[DFT-r2SCAN] orthorhombic Ca3CdO4 [Cmmm, orthorhombic]: unit cell volume (16 atoms) = 216.6 Å³
[MACE-MPA-0 (machine-learned potential)] tetragonal scheelite bismuth orthovanadate: unit cell volume (Z = 4) = 315.3 Å³